DFT results

With r2SCAN, we obtain for orthorhombic Pd$_{2}$Au [Immm] a mean atoms-in-molecules (AIM) basin volume for Pd of 15.1 Å3 and a mean atoms-in-molecules (AIM) basin volume for Au of 17.1 Å3.